thiourea phase I (CH<sub>4</sub>N<sub>2</sub>S) by HSE06+BSE => binding energy of the lowest zero-momentum exciton 1.664 eV, lowest dipole-allowed exciton energy 3.672 eV, BSE refractive index at 589 nm 1.941
CaOF in C2/m by HSE06+BSE => binding energy of the lowest zero-momentum exciton 3.493 eV, BSE refractive index at 589 nm 1.681